DFT results

Ti$_2$ZnSn (I-4m2) | PET-OMat-S (machine-learned potential) | cell volume V (Z = 2): 142.0 Å³
TiNbN2 (P-6m2) | AM05 | conventional cell volume (4 atoms): 40.30 Å³
NaAgPdBr6 (R3) | r2SCAN+rVV10 | cell volume V (hexagonal axes, 27 atoms): 726.0 Å³
Ni<sub>2</sub>PdIrTa<sub>4</sub>Si<sub>8</sub> (Cm, monoclinic) | GGA-PBEsol | volume of the unit cell (32 atoms): 457.6 Å³ | volume per atom: 14.30 Å³
BaNiGa (C2/m) | r2SCAN+rVV10 | volume of the unit cell (12 atoms): 317.9 Å³
Ba$_3$RhZn$_2$ (Pnma) | r²SCAN | cell volume (Z = 4): 823.2 Å³
In$_4$SnC$_2$Se (P-6m2) | r²SCAN | unit cell volume (Z = 1): 152.9 Å³
NbRuP (F-43m) | OFR2 | unit cell volume (12 atoms): 195.4 Å³
AgInGeTe$_4$ (I-4) | PET-OMat-S (machine-learned potential) | cell volume: 499.2 Å³ | number of formula units Z: 2
MgNb$_2$Ru$_3$ (P-3m1) | r²SCAN | conventional cell volume: 91.98 Å³ | number of formula units Z: 1
α-quartz silicon dioxide (P3$_2$21) | SevenNet-0+D3(BJ) (machine-learned potential) | unit cell volume: 113.6 Å³ | number of atoms in the cell: 9
GeSi$_3$C$_3$Sn (P3m1) | GFN1-xTB (tight binding) | cell volume (8 atoms): 114.6 Å³
La$_4$CoBi$_2$ (Cmmm) | vdW-DF-cx | cell volume V (Z = 2): 416.2 Å³
cadmium selenide (P6$_3$/mmc) | AM05 | cell volume V: 91.79 Å³ | number of formula units Z: 2
Ti$_2$VRu$_4$Si (P4/mmm) | r²SCAN | volume of the conventional unit cell: 108.6 Å³ | number of atoms in the cell: 8 | volume per atom: 13.57 Å³
Li4Cu (I4/mmm) | r2SCAN+SOC | volume of the unit cell: 169.0 Å³ | number of formula units Z: 2
TaCu5 (P4/mmm) | PET-MAD-S 1.6 (machine-learned potential) (remark: doubtful: it relaxed to a cell whose proportions differ from the given one's by over 8%) | volume of the unit cell (6 atoms): 75.62 Å³
Ga$_6$AlP$_3$As$_4$ (R3m) | r²SCAN | cell volume (hexagonal axes): 910.4 Å³ | number of formula units Z: 3
hcp Ru (P63/mmc) | PET-MAD-S 1.6 (machine-learned potential) | volume of the unit cell (2 atoms): 27.03 Å³ | volume per atom: 13.52 Å³
niobium arsenide (I4$_1$md) | SevenNet-l3i5 (machine-learned potential) | volume of the conventional unit cell (8 atoms): 142.8 Å³
Ga$_8$SbBr$_8$Cl$_7$ (C2) | rev-vdW-DF2 | conventional cell volume: 1480 Å³ | number of atoms in the cell: 48
MoCdInF6 (P312) | MS-PBEl | unit cell volume (9 atoms): 175.2 Å³
Ir$_2$Al$_2$Ge (P-3m1) | r²SCAN | conventional cell volume (5 atoms): 77.90 Å³ | volume per atom: 15.58 Å³
Cu4SnSiS6 (Cm) | HSE12 | cell volume (24 atoms): 458.1 Å³
Ac$_2$NiPdO$_6$ (P2$_1$/c) | r2SCAN+rVV10 | unit-cell volume (20 atoms): 251.2 Å³
PtRhSi (F-43m) | r²SCAN | volume of the conventional unit cell: 177.5 Å³ | number of formula units Z: 4
Heusler Cu$_2$MnSn | r²SCAN | volume of the unit cell: 238.4 Å³ | number of atoms in the cell: 16
Mg$_2$InSbN$_4$ (Pmn2$_1$) | r²SCAN | volume of the conventional unit cell (Z = 2): 222.7 Å³
Pb2LaNbO6 (Fm-3m) | SevenNet-l3i5 (machine-learned potential) | cell volume: 657.8 Å³ | number of formula units Z: 4 | volume per atom: 16.45 Å³
MgLa2GaN (P4/mmm) | GGA-PBEsol | unit cell volume (Z = 1): 110.1 Å³
Pt$_2$Bi$_3$Te (P3m1) | r²SCAN | unit cell volume (6 atoms): 163.0 Å³
Cd$_4$HgS$_4$Te (Cm) | r²SCAN | volume of the unit cell: 546.1 Å³ | number of formula units Z: 2 | volume per atom: 27.31 Å³